Calculated properties

DFT (r2SCAN) gives Al₇Cu₂Pt₅ in Cmmm, no. 65 (-0.8% (001) biaxial strain) a density of states N(E) averaged over approximately E_F ± 0.4 eV of 0.224 states/eV per atom and an average in-plane normal stress (+ tensile, − compressive) of -1.673 GPa.

hybrid DFT (HSE06) gives C12H12B2N4 in P21/c a calculated minimum direct energy gap of 4.13 eV and a calculated electronic band gap E_g with SOC included of 4.00 eV.

r2SCAN+rVV10 predicts that Br₆Na₃Yb in C2, no. 5 has an electron m* at 4° relative to the a–b plane normal of 39 mₑ.

BEEF-vdW gives AgO₂Pd in Pmmm, no. 47 a minimum optical phonon frequency ω_min at the Γ point (imaginary modes negative) of 104.0 1/cm.

DFT (r2SCAN) gives Al₄Pd₈Y in I4/mmm, no. 139 an incompressibility of 150 GPa.

r2SCAN+D3(BJ) gives helium in Fm3̄m, no. 225 (remark: doubtful: two programs disagree under rVV10) a volume of 41 Å³/atom.

DFT (PBEsol) predicts that Cs₂F₆NaZn in Fm3̄m, no. 225 (4 GPa) (remark: doubtful: the average over energy may be far from the value at the Fermi level itself, and can even change the other way) has a density of states N(E) averaged over approximately E_F ± 0.2 eV of 0.968 states/eV per atom.

r2SCAN+rVV10 with HSE06 band edges predicts that nitrogen replacing sulfur in MgPS₂Se in C2/m, no. 12 (remark: further charges may be stable) has a (+1/-1) transition level above the valence band of 0.75 eV and a (+1/-1) transition level below the conduction band of 2.70 eV.

M11 gives rhombohedral silver bismuth diselenide (6 GPa) a strong optical absorption onset E_onset at 10 μm⁻¹ of 5.711 eV, a spectral reflectance at 589 nm of 27.14 %, a refractive index at 589 nm of 3.175, an Im(ñ) at 589 nm of 0.000, a refractive index at 193 nm of 6.593 and an Im(ñ) at 193 nm of 3.138.

DFT (r2SCAN) predicts that yttrium dialuminide in P6/mmm, no. 191 ((0001) in-plane biaxial strain of +2%, no out-of-plane cell relaxation) has a minimum optical phonon frequency ω_min at the Γ point (imaginary modes negative) of 160.7 1/cm.

DFT (r2SCAN) gives the (101̄) low-temperature monoclinic barium bismuth oxide surface in P2₁/c, no. 14 (outermost layer half a plane of O, subsurface O) a surface formation energy of 0.7 J m⁻².

DFT (r2SCAN) gives BeNa₂S₄Si in I4̄, no. 82 an ab-plane hole mass of 1.4 mₑ and a m_h* (∥ c) of 0.77 mₑ.

hybrid DFT (HSE06) predicts that NiPd₂Rb₂S₄ in Fmmm, no. 69 has a calculated minimum direct energy gap of 2.25 eV and a calculated electronic band gap E_g with SOC included of 2.03 eV.

DFT (PBEsol) predicts that In₂Pd₃Sc in P4/mmm, no. 123 (remark: without LO-TO splitting) has an ω_max(Γ) of 246 1/cm.

DFT (r2SCAN) predicts that C49-titanium disilicide has an energy liberated by reaction with solid Al of 0.14 eV per Al atom and a first-step mass gain due to Al uptake of 6.5 %.

r2SCAN+U gives Ba₂ClF₇Ni₂ in P2₁/m, no. 11 an E_hull of 0.0 meV/atom and a density of 5.00 g cm⁻³.

DFT (r2SCAN) predicts that Ba₃O₅Rh in P4/mbm, no. 127 has an ab-plane hole mass of 1.0 mₑ and a m_h* (∥ c) of 32 mₑ.

PBEsol0+SOC predicts that ordered MgS₀.₅Te₀.₅ in P3m1, no. 156 has a calculated electronic band gap of 2.6 eV.

r2SCAN+rVV10 gives HgCd2Se3 in Cc an isochoric specific heat capacity (298 K) of 0.218 J/g·K.

hybrid DFT (HSE06) gives MgP₂Zn₂ in P3̄m1, no. 164 a calculated electronic band gap of 1.2 eV.

hybrid DFT (HSE06) gives C₁₂H₈AgN₂O₄ in P2₁/c, no. 14 a maximum absolute local magnetic moment on Ag (atomic-sphere integration) of 0.49 Bohr magnetons.

DFT (r2SCAN) predicts that NaNd(SeO4)2 in I-4m2 has an ab-plane hole mass of 3.8 mₑ and a m_h* (∥ c) of 8.9 mₑ.

r2SCAN+U gives BiSnMoO6 in P42nm a m_n* parallel to the (001) plane of 2.2 mₑ and an effective mass of electrons along the crystallographic c axis of 4.9 mₑ.

hybrid DFT (HSE06) predicts that Na2LiSb in F-43m has an E_f of -0.5 eV/atom.

HISS gives the (100) surface of Ag4In5 in C2/m (5.0 Å film) a work function Φ of 4.2 eV.

DFT (r2SCAN) predicts that the (011) BiInPb₄ surface in Amm2, no. 38 has a surface formation energy of 0.3 J m⁻².

hybrid DFT (HSE06) predicts that La4BiSb2P in P2/m has a calculated electronic band gap E_g with SOC included of 0.00 eV.

MS-B86bl predicts that MoSi₂Ti₃ in Fmm2, no. 42 has a density of states N(E) averaged over approximately E_F ± 0.2 eV of 0.755 states/eV per atom.

DFT (r2SCAN) predicts that TiNb3Se2 in C2/m has an incompressibility of 117 GPa.

HSE06 with spin–orbit coupling gives n-type conduction in O₈SnTi₃ in P2, no. 3 a S at carrier concentration 1e+18 cm⁻³ and T = 900 K of -715 μV K⁻¹, a S at carrier concentration 1e+19 cm⁻³ and T = 900 K of -517 μV K⁻¹, a S at carrier concentration 1e+20 cm⁻³ and T = 900 K of -322 μV K⁻¹ and a S at carrier concentration 1e+21 cm⁻³ and T = 900 K of -151 μV K⁻¹.

optB88-vdW predicts that Bi₂Mg₂Sr in I4/mmm, no. 139 has a minimum optical phonon frequency ω_min at the Γ point (imaginary modes negative) of 52.57 1/cm.

r2SCAN+rVV10 predicts that Br₂Cl₃F₆Se in C2/m, no. 12 has a number of electrons in occupied 4p states per Se atom of 1.1, a Se 4p-band center vs. E_F (occupied states) of -9.78 eV, a number of electrons in occupied 4p states per Br atom of 4.6, a Br 4p-band center vs. E_F (occupied states) of -3.11 eV, a number of electrons in occupied 3p states per Cl atom of 5.1 and a Cl 3p-band center vs. E_F (occupied states) of -2.56 eV.